r²SCAN run on K2SrP2O6 (space group C2/m, monoclinic) finished: electrons per atom (filled shells, K 3p) = 6.0, band centre from the valence band top (filled shells, K 3p) = -12.07 eV, electrons per atom (filled shells, P 3p) = 1.5, band centre from the valence band top (filled shells, P 3p) = -5.05 eV, electrons per atom (filled shells, O 2p) = 5.1, band centre from the valence band top (filled shells, O 2p) = -2.72 eV
r²SCAN run on Li4ZnAl3 (space group P-4m2, tetragonal) finished: electrons per atom (filled shells, Zn 3d) = 10, band centre from the Fermi level (filled shells, Zn 3d) = -7.51 eV, electrons per atom (filled shells, Al 3p) = 2.9, band centre from the Fermi level (filled shells, Al 3p) = -2.58 eV
r2SCAN+rVV10 run on C6H12ClNO3 (space group P21, monoclinic) finished: electrons per atom (filled shells, C 2p) = 2.7, band centre from the valence band top (filled shells, C 2p) = -4.69 eV, electrons per atom (filled shells, H 1s) = 0.6, band centre from the valence band top (filled shells, H 1s) = -5.32 eV, electrons per atom (filled shells, O 2p) = 4.6, band centre from the valence band top (filled shells, O 2p) = -3.43 eV
r²SCAN run on TcRu (space group P-6m2, hexagonal) finished: electrons per atom (filled shells, Tc 4d) = 6.0, band centre from the Fermi level (filled shells, Tc 4d) = -2.90 eV, electrons per atom (filled shells, Ru 4d) = 7.2, band centre from the Fermi level (filled shells, Ru 4d) = -3.07 eV
r2SCAN+rVV10 run on C13H9CdNO4 (space group C2/c, monoclinic) finished: electrons per atom (filled shells, N 2p) = 3.7, band centre from the valence band top (filled shells, N 2p) = -3.91 eV, electrons per atom (filled shells, H 1s) = 0.7, band centre from the valence band top (filled shells, H 1s) = -5.32 eV, electrons per atom (filled shells, Cd 4d) = 10, band centre from the valence band top (filled shells, Cd 4d) = -5.89 eV
r²SCAN run on YbTe3O8 (space group P-1) finished: electrons per atom (filled shells, Te 5p) = 1.7, band centre from the Fermi level (filled shells, Te 5p) = -7.13 eV, electrons per atom (filled shells, O 2p) = 4.8, band centre from the Fermi level (filled shells, O 2p) = -5.15 eV
r2SCAN+rVV10 run on Tl2YGaBr6 (space group R3, rhombohedral) finished: electrons per atom (filled shells, Ga 4p) = 0.9, electrons per atom (filled shells, Br 4p) = 5.4, band centre from the valence band top (filled shells, Br 4p) = -2.20 eV
r2SCAN+rVV10 run on HgCd3Te4 (space group P-4m2, tetragonal) finished: electrons per atom (filled shells, Hg 5d) = 10, band centre from the valence band top (filled shells, Hg 5d) = -6.72 eV, electrons per atom (filled shells, Cd 4d) = 10, band centre from the valence band top (filled shells, Cd 4d) = -8.44 eV, electrons per atom (filled shells, Te 5s) = 1.9, band centre from the valence band top (filled shells, Te 5s) = -10.96 eV